First-principles data

When the calcium europium ruthenium oxide Ca<sub>2</sub>EuRuO<sub>6</sub> [Pc] is calculated with r²SCAN, the spacing between the uppermost valence band and the next one of like spin is 0.00 eV.
When cubanite (CuFe2S3) [Pnma] is calculated with r²SCAN, the spacing between the uppermost valence band and the next one of like spin is 0.00 eV.
When NiSbO<sub>9</sub>P<sub>2</sub> [Pnma] is calculated with r²SCAN+U, the spacing between the uppermost valence band and the next one of like spin is 0.00 eV.
We ran r²SCAN+U on h-FeLuO<sub>3</sub> [P6<sub>3</sub>cm] and found that its spacing between the uppermost valence band and the next one of like spin is 0.00 eV.
We ran r²SCAN on MnCu<sub>2</sub>GeTe<sub>2</sub>S<sub>2</sub> [C2] and found that its spacing between the uppermost valence band and the next one of like spin is 0.01 eV.
When the thallium manganese plutonium sulfide TlMnPuS<sub>3</sub> [P2<sub>1</sub>/m] is calculated with r²SCAN+rVV10, the spacing between the uppermost valence band and the next one of like spin is 0.24 eV.